Simulation summary

formula	symmetry	case	theory	calculated band gap E_g [eV]
Al2AsSb	P-4m2	-2% biaxial strain in the (001) plane	DFT-PBE	0.75